Simulation summary

formula, space group, case, theory, remark, result
calcium cyanamide, "R-3m, no. 166", point defect O_N, the study of a defect in HSE06 (with r²SCAN+rVV10's lattice and size correction), -, "HSE06 defect acceptor level above the VBM 3.18 eV; deepest defect energy level above the VBM or below the CBM, whichever is closer (DFT-HSE06) 1.77 eV; HSE06 donor transition level of the dopant below the conduction-band minimum 1.77 eV"
SrNdGaO4, "P21/c, no. 14", point defect Hf_Ga, the study of a defect in HSE06 (with r²SCAN's lattice and size correction), 4f levels left out, "HSE06 defect acceptor level above the VBM 4.39 eV; deepest defect energy level above the VBM or below the CBM, whichever is closer (DFT-HSE06) 1.01 eV; Hf donor level below the conduction band minimum (HSE06) 1.01 eV"